Calculated properties

r2SCAN gives Mn7Ge4 (P6_3/mmc) (remark: the magnetic order is undecided) a net magnetic moment of 8.90 μB/formula unit.

r2SCAN predicts that LiBaZr2F11 (C2/m) has a magnetic moment of 0.00 μB/formula unit.

r2SCAN+rVV10 predicts that BaPtBiAs (Cmcm) has a magnetic moment of 0.00 μB/formula unit.

PBEsol predicts that Gd2Au2Sn (P4/mbm) (remark: other calculations of this phase find no net moment) has a magnetic moment of 14.15 μB/formula unit.

PBEsol predicts that Ti7Fe6 (R-3m) (remark: another spin order may be lower) has a net moment of 5.24 μB/formula unit.

r2SCAN+rVV10 predicts that KCu2ClF5 (Cc) has a magnetic moment of 0.00 μB/formula unit.

r2SCAN gives Cu3Nb14S24 (P1) a total spin moment of 0.00 μB per formula unit.

r2SCAN gives Y2CoB6 (Pbam) a magnetic moment of 0.00 μB per formula unit.

LAK predicts that Heusler Ru2MnSi (remark: in its own antiferromagnetic order) has a total spin moment of 0.00 μB per formula unit.

PBEsol predicts that MnPt5 (Cmmm) has a net moment of 4.47 μB/formula unit.

r2SCAN+D4 gives As2Te3 (R3c) a magnetic moment of 0.00 μB/formula unit.

r2SCAN predicts that Gd2MnAu2 (Immm) has a magnetic moment of 11.41 μB/formula unit.

r2SCAN gives WIr3 (Pmmn) a net moment per formula unit of 0.00 μB.

LDA gives CoRh3O8 (R-3m) (remark: another spin order may be lower) a magnetic moment of 0.57 μB per formula unit.

PBEsol+U gives SrEu3O4 (Pm-3m) a total magnetic moment of 21.00 μB per formula unit.

PBEsol gives HfTiMn2Cu8Ga4 (I4/mmm) (remark: another spin order may be lower) a net moment of 7.52 μB/formula unit.

r2SCAN gives LiLaC (P4_2/mmc) a net moment per formula unit of 0.00 μB.

r2SCAN+rVV10 gives Ag5BiSeS3 (P2_1) a magnetic moment per formula unit of 0.00 μB.

PBEsol gives Mn2IrCo2PdGa2 (P-4m2) (remark: another spin order may be lower) a M_tot of 9.06 μB per formula unit.

WC predicts that Co2CuAg (Pmm2) (remark: another spin order may be lower) has a total magnetic moment of 3.24 μB/formula unit.

r2SCAN predicts that Al2CTe (I-42d) has a total spin moment per formula unit of 0.00 μB.

PBEsol gives MnNi2Si (P4_2/mmc) (remark: not the ground state) a net moment m per formula unit of 3.70 μB.

PBEsol gives UPtIn (P-62m) (remark: other calculations of this phase find no net moment) a total spin moment of 2.16 μB per formula unit.

PBEsol gives MnNiSn (P6_3/mmc) (remark: another spin order may be lower) a magnetic moment of 3.29 μB/formula unit.

PBE+U gives Ag4Cr3NiO8 (P2/m) (remark: another spin order may be lower) a net moment per formula unit of 10.00 μB.

r2SCAN predicts that LiMgSc6Zr4N12 (Fmm2) has a magnetic moment of 0.00 μB/formula unit.

r2SCAN gives Li17Mg18Ni4 (I4/mmm) (remark: the magnetic order is undecided) a magnetic moment of 0.00 μB/formula unit.

r2SCAN predicts that SrIrGa3 (I4mm) has a net moment of 0.00 μB/formula unit.

BLYP predicts that LiEuPSe4 (Ama2) (remark: it relaxed far from the starting structure; in its own antiferromagnetic order) has a net moment m per formula unit of 0.00 μB.

r2SCAN gives Hf2O(PO4)2 (Cmce) a net magnetic moment of 0.00 μB/formula unit.

HSE12s predicts that NiPSe3 (C2/m) (remark: not the ground state) has a total magnetic moment per formula unit of 2.0 μB.

PBEsol+SOC predicts that USn3 (P4/mmm) has a net moment m per formula unit of 0.00 μB.